Computed values

| crystal | space group | method | result |
|---|---|---|---|
| Mn2Ni3Mg8O13 | P1 | r2SCAN+U | unit-cell volume (Z = 1) 247.5 Å³ |
| PbO | Cmcm | r2SCAN | unit cell volume (16 atoms) 369.6 Å³; volume per atom 23.10 Å³ |
| HfF4 | P2/c | PBE+D3(BJ) | conventional cell volume (10 atoms) 124.6 Å³ |
| Sn3Ge | Cc | PET-OMAD-S (machine-learned potential) | unit cell volume 455.9 Å³; number of formula units Z 4 |
| Al2Zn4In | C2/m | r2SCAN | volume of the conventional unit cell 234.9 Å³; number of atoms in the cell 14 |
| MnAg2RbBr6 | P1 | r2SCAN+U+rVV10 | cell volume 297.1 Å³; number of atoms in the cell 10 |
| Gd2O3 | P-4m2 | r2SCAN | unit cell volume (5 atoms) 81.53 Å³ |
| cubic ZnTe | - | SCAN | unit-cell volume (Z = 4) 223.4 Å³; volume per atom 27.93 Å³ |
| Ni2KTeO6 | P312 | PBE | volume of the unit cell 152.5 Å³; number of formula units Z 1 |
| Ag2InSn | P4/mmm | PBEsol | conventional cell volume 81.42 Å³; number of formula units Z 1 |
| Ba2NI | R3m | r2SCAN+rVV10 | cell volume (hexagonal axes) 371.6 Å³; number of atoms in the cell 12 |
| In3BN2P2 | P-4m2 | r2SCAN-L | unit-cell volume 135.1 Å³; number of formula units Z 1; volume per atom 16.89 Å³ |
| Al3V2 | C2/m | HSE06 | conventional cell volume (Z = 2) 142.4 Å³ |
| Ni2TaZn | P4/mmm | mBEEF | cell volume (Z = 1) 50.42 Å³ |
| zinc-blende GaAs | F-43m | PBEsol | unit cell volume 185.4 Å³; number of atoms in the cell 8 |
| Al3NiNb2 | P63/mmc | r2SCAN | cell volume V 177.4 Å³; number of atoms in the cell 12 |